Calculated properties

We ran DFT-r2SCAN on the Sr-Zn-Ga-Al compound Sr2Zn3Ga4Al (P-4m2) and found that its volume of the unit cell (Z = 1) is 202.9 Å³. We ran r2SCAN+rVV10 on CsNa2Sn2Cl7 (cesium sodium tin chloride) (Imm2) and found that its volume of the unit cell (24 atoms) is 691.2 Å³ and its volume per atom is 28.80 Å³. When the Mn-Co-In compound Mn2CoIn (F-43m) is calculated with HISS (remark: not the ground state; doubtful), the volume of the unit cell is 282.3 Å³ and the number of atoms in the cell is 16. When Ba2Au6AlTl5 (Pm) is calculated with DFT-PBEsol, the volume of the unit cell (14 atoms) is 341.4 Å³. We ran DFT-r2SCAN on the Mg-Ag compound Mg3Ag (Pm-3m) and found that its volume of the unit cell (4 atoms) is 79.20 Å³. We ran HSE03 on L12 TiAl3 (Pm-3m) and found that its volume of the unit cell (4 atoms) is 62.10 Å³. We ran GFN1-xTB (tight binding) on wurtzite gallium mononitride (P63mc) and found that its volume of the unit cell (4 atoms) is 51.83 Å³ and its volume per atom is 12.96 Å³. When Ga2In5Sb3As4 (R3m) is calculated with DFT-r2SCAN, the volume of the unit cell (hexagonal axes) is 1244 Å³ and the number of atoms in the cell is 42. When RuNiGeSi (P21/m) is calculated with PET-OMat-S (machine-learned potential), the volume of the unit cell (Z = 2) is 109.8 Å³. When InSbO2 (R-3m) is calculated with DFT-PBEsol, the volume of the unit cell (hexagonal axes, 12 atoms) is 191.1 Å³ and the volume per atom is 15.93 Å³. When α-MnTe (P63/mmc) is calculated with r2SCAN+rVV10, the volume of the unit cell (Z = 2) is 96.12 Å³. When the Re-Co-Be compound Re6Co6Be (R-3m) is calculated with DFT-r2SCAN, the volume of the unit cell (hexagonal axes) is 473.5 Å³ and the number of formula units Z is 3.